FeP2O7 in P2_1/m, #11; r2SCAN+U; mean force-constant self-term for Fe: 160 N/m; mean force-constant self-term for P: 787 N/m; mean force-constant self-term for O: 337 N/m
CaIn4 in Imma; r²SCAN; intraband plasma frequency: 5.84 eV; square root of the mean-square Fermi velocity: 8.79 ×10⁵ m/s; ρ0 × λ: 13.4 ×10⁻¹⁶ Ω m²; lowest free-carrier plasma energy: 5.45 eV; maximum plasma frequency: 6.31 eV; resistivity scaling figure of merit ρλ for the best axis: 11.8 ×10⁻¹⁶ Ω m²
AlZnHf4N2 in P-6m2, #187; SevenNet-0 (machine-learned potential); elastic constant C44: 54.81 GPa; Poisson's ratio (Voigt–Reuss–Hill average): 0.328; isotropic aggregate VP: 4.451 km/s; isotropic aggregate VS: 2.253 km/s; Debye temperature from elastic constants: 299.7 K
CdAgLiSiSe3Te in P1, #1; HSE06; V/N: 26.3 Å³ per atom